First-principles data

Q: What does r²SCAN give for anti-Ruddlesden-Popper I2Na4O?
A: The magnetic moment is 0.00 μB per formula unit.

Task: estimate the PBEsol result for Ba3(AsO4)2 in R-3m.
Answer: net magnetic moment 0.00 μB per formula unit

Task: estimate the r2SCAN+rVV10 result for LiTlHPO3 in C2.
Answer: magnetic moment 0.00 μB per formula unit

Task: estimate the r2SCAN+D4 result for HfOS in P213.
Answer: magnetic moment 0.00 μB/formula unit

Task: estimate the HSE06 result for Li5NbNi2O8 in P2.
Answer: total magnetic moment 0.00 μB per formula unit

Task: estimate the r2SCAN+rVV10 result for Bi8Br4FeS16Sb3 in P-1.
Answer: total spin moment per formula unit 0.00 μB

Q: What does r²SCAN give for Ni2Pd4Pt3V in P2/m?
A: The magnetic moment is 2.97 μB per formula unit.

Task: estimate the r2SCAN+rVV10 result for pre-perovskite PbTiO3 in I4/m.
Answer: net moment per formula unit 0.00 μB

Task: estimate the HSE06 result for BaRu2O6 in P-31m.
Answer: magnetic moment per formula unit 0.00 μB

Q: What does r²SCAN give for ScMgTiB6 in P6/mmm?
A: The net moment is 0.00 μB/formula unit.

Q: What does r2SCAN+rVV10 give for OSrY in C2/m?
A: The magnetic moment per formula unit is 0.00 μB.

Q: What does r²SCAN give for GaNb36Si23 in Pmm2?
A: The net moment per formula unit is 0.00 μB.